| compound | symmetry | method | result |
|---|---|---|---|
| Sr2CuZn4Ge3 | P-4m2 | r2SCAN | resistivity times mean free path along worst axis 42.0 ×10⁻¹⁶ Ω m² |
| Pd5BiSb | P4/mmm, No. 123 | r2SCAN | resistivity times mean free path along worst axis 13.7 ×10⁻¹⁶ Ω m² |
| SmFe4Al8 | I4/mmm, No. 139 | r2SCAN | resistivity times mean free path along worst axis 24.1 ×10⁻¹⁶ Ω m²; spin polarisation of current 20 % |
| NaCuSe3 | C2/c, No. 15 | r2SCAN | resistivity times mean free path along worst axis 88.4 ×10⁻¹⁶ Ω m² |
| Pd9PtSb2 | P4/mmm, No. 123 | r2SCAN | resistivity times mean free path along worst axis 21.5 ×10⁻¹⁶ Ω m² |
| La3Pt4Au2 | C2/m, No. 12 | r2SCAN | resistivity times mean free path along worst axis 38.7 ×10⁻¹⁶ Ω m² |
| Sc2CuSn6 | Cmmm, No. 65 | r2SCAN | resistivity times mean free path along worst axis 38.2 ×10⁻¹⁶ Ω m² |
| PrNi | Cmcm | r2SCAN | resistivity times mean free path along worst axis 23.1 ×10⁻¹⁶ Ω m² |